{"formula": "AgIn5Se8", "sg": "C2", "xc": "r²SCAN+rVV10", "hole mass (at 10° from [101]) [m_e]": 0.52, "hole mass (at 9° from [10−1]) [m_e]": 0.94, "hole mass (along b) [m_e]": 1.2}
{"formula": "AlRuF6", "sg": "R-3", "xc": "r²SCAN", "hole mass (in the ab plane) [m_e]": 27, "hole mass (along c) [m_e]": 31}
{"formula": "RbK2CaI5", "sg": "Immm", "xc": "r²SCAN+rVV10", "hole mass (along b) [m_e]": 0.48, "hole mass (along c) [m_e]": 13}
{"formula": "SrCoPuO5", "sg": "C2/c", "xc": "r²SCAN+U", "hole mass (along b) [m_e]": 8.5, "hole mass (at 4° from a) [m_e]": 12, "hole mass (at 4° from the normal to the ab plane) [m_e]": 33}
{"formula": "CaNb2S4", "sg": "Pbcm", "xc": "r²SCAN", "hole mass (along b) [m_e]": 0.45, "hole mass (along a) [m_e]": 0.71, "hole mass (along c) [m_e]": 0.74}
{"formula": "CuMg5Cl12", "sg": "C2/m", "xc": "r²SCAN+rVV10", "hole mass (at 2° from the normal to the bc plane) [m_e]": 12, "hole mass (along b) [m_e]": 41}
{"formula": "KLi2RhF6", "sg": "C2/c", "xc": "r²SCAN", "hole mass (at 4° from the normal to the ab plane) [m_e]": 34}
{"formula": "C14H17N3O3", "sg": "P-1", "xc": "r²SCAN+rVV10", "hole mass (at 8° from [01−1]) [m_e]": 1.7, "hole mass (at 13° from [011]) [m_e]": 8.6}